Calculated properties

orthorhombic RbCdCl3 [#62], sulfur on the chlorine site (SCl), crystallographic site 4c, frac. coords. [0.47, 0.25, 0.1]; r²SCAN+rVV10 with HSE06 band edges; emission width at 300 K (electron capture at charge 0) 0.57 eV
cubic Ca3Zn3Te2O12 [#230], antisite calcium on the zinc sublattice (CaZn); r²SCAN with HSE06 band edges; emission width at 300 K (electron capture at charge +1) 0.67 eV
Ba2SiSe4 [P21/m], Br on Se's site, site 2e at 0.64 0.25 0.95; r²SCAN+rVV10 with HSE06 band edges; emission width at 300 K (hole capture at charge 0) 0.59 eV
Zn2SiO4-III [#62], europium on the zinc site (EuZn); r²SCAN with HSE06 band edges; emission width at 300 K (hole capture at charge 0) 0.53 eV
triclinic Sr5Mo2N7 [#2], oxygen on the nitrogen site (ON), 2i site at (0.47, 0.35, 0.42); r²SCAN with HSE06 band edges (remark: further charges may be stable); emission width at 300 K (hole capture at charge 0) 0.54 eV
monoclinic Ba2SrWO6 [#12], oxygen vacancy (VO), Wyckoff 8j, x = 0.04, y = 0.27, z = 0.32; r²SCAN with HSE06 band edges (remark: further charges may be stable); emission width at 300 K (hole capture at charge +1) 0.66 eV
rutile TiO2 [#136], carbon at an interstitial site (C_i); DFT-HSE06; emission width at 300 K (hole capture at charge +3) 0.72 eV
monoclinic Ca9CdO10 [#12], lithium on the cadmium site (LiCd); r²SCAN with HSE06 band edges (remark: further charges may be stable); emission width at 300 K (electron capture at charge 0) 0.58 eV
orthorhombic Mg3WN4 [#31], tungsten vacancy (VW); r²SCAN with HSE06 band edges (remark: further charges may be stable); emission width at 300 K (hole capture at charge 0) 0.50 eV
orthorhombic BiInS3 [#62], antisite sulfur on the bismuth sublattice (SBi); r²SCAN+rVV10 with HSE06 band edges (remark: further charges may be stable); emission width at 300 K (hole capture at charge -1) 0.34 eV
tetragonal MgBeSi2P4 [#82], oxygen on the phosphorus site (OP); r²SCAN with HSE06 band edges; emission width at 300 K (hole capture at charge 0) 0.46 eV
orthorhombic SiO2 [#20], nitrogen on the oxygen site (NO), Wyckoff site 4b, x = 0, y = 0.15, z = 0.25; r²SCAN with HSE06 band edges; emission width at 300 K (electron capture at charge 0) 0.88 eV
monoclinic IrV3O9 [#15], tungsten on the vanadium site (W_V), Wyckoff position 8f (0.12, 0.1, 0.18); r²SCAN with HSE06 band edges (remark: further charges may be stable); emission width at 300 K (hole capture at charge 0) 0.33 eV
hexagonal La3CuGeSe7 [#173], lanthanum vacancy (VLa); r²SCAN+rVV10 with HSE06 band edges (remark: further charges may be stable); emission width at 300 K (electron capture at charge -2) 0.26 eV
erbium pyrogermanate (Er2Ge2O7), aluminum on the germanium site (AlGe); r²SCAN with HSE06 band edges (remark: further charges may be stable); emission width at 300 K (electron capture at charge 0) 0.72 eV
monoclinic InAl7N8 [#8], nitrogen vacancy (VN), Wyckoff site 4b, x = 0.03, y = 0.27, z = 0.19; DD-RSH-CAM (remark: further charges may be stable); emission width at 300 K (electron capture at charge +2) 0.60 eV
monoclinic Ag2Ga2Te3Se [#5], antisite gallium on the silver sublattice (GaAg); r²SCAN+rVV10 with HSE06 band edges (remark: further charges may be stable); emission width at 300 K (hole capture at charge +1) 0.33 eV
orthorhombic ZnInAlO4 [#63], oxygen vacancy (VO), on the 8g position, fractional coordinates 0.24, 0.51, 0.25; r²SCAN with HSE06 band edges (remark: further charges may be stable); emission width at 300 K (hole capture at charge 0) 0.65 eV
monoclinic HfI4 [#15], zirconium on the hafnium site (ZrHf); r²SCAN+rVV10 with HSE06 band edges; emission width at 300 K (hole capture at charge -1) 0.33 eV
AgCu2PSe4 [I-42m], Tb on Ag's site; r²SCAN with HSE06 band edges (remark: further charges may be stable); emission width at 300 K (electron capture at charge +2) 0.23 eV
alpha-BeCl2, gallium on the beryllium site (GaBe); r²SCAN+rVV10 with HSE06 band edges; emission width at 300 K (electron capture at charge +1) 0.74 eV
monoclinic BaMg3TiN4 [#8], titanium vacancy (VTi); r²SCAN with HSE06 band edges (remark: further charges may be stable); emission width at 300 K (electron capture at charge -2) 0.44 eV
3C-SiC [#216], tungsten on the silicon site (WSi); DD-RSH-CAM; emission width at 300 K (electron capture at charge +2) 0.46 eV
BiSnSbO6 [P312], Sn on Bi's site; r²SCAN with HSE06 band edges (remark: further charges may be stable); emission width at 300 K (hole capture at charge -1) 0.55 eV
orthorhombic CdBe2Se3 [#43], beryllium vacancy (VBe), Wyckoff position 8a (0, 0, 0.5); r²SCAN with HSE06 band edges (remark: further charges may be stable); emission width at 300 K (electron capture at charge -1) 0.39 eV
wolframite-type ScTaO4 [P2/c], O vacancy, site 4g at 0.28 0.39 0.06; DD-RSH-CAM (remark: further charges may be stable); emission width at 300 K (hole capture at charge +1) 0.73 eV
scheelite-type YVO4 [I41/a], interstitial O; r²SCAN with HSE06 band edges; emission width at 300 K (hole capture at charge -2) 0.65 eV
inverse spinel MgGa2O4 [#91], oxygen self-interstitial (O_i); r²SCAN with HSE06 band edges (remark: further charges may be stable); emission width at 300 K (electron capture at charge +1) 0.82 eV
tetragonal Ba2InO3F [#129], antisite oxygen on the fluorine sublattice (OF); r²SCAN with HSE06 band edges (remark: further charges may be stable); emission width at 300 K (electron capture at charge 0) 0.59 eV
In2TeO6 [P321], Te on In's site, site 3f at 0.71 0 0.5; r²SCAN with HSE06 band edges (remark: further charges may be stable); emission width at 300 K (hole capture at charge +1) 0.58 eV
rhombohedral MgCdTeSe [#160], cobalt on the magnesium site (CoMg); r²SCAN+rVV10 with HSE06 band edges; emission width at 300 K (hole capture at charge -1) 0.24 eV
orthorhombic CdSbS2Cl [#62], antisite chlorine on the sulfur sublattice (ClS), crystallographic site 4c, frac. coords. [0.24, 0.25, 0.33]; r²SCAN with HSE06 band edges; emission width at 300 K (hole capture at charge -1) 0.56 eV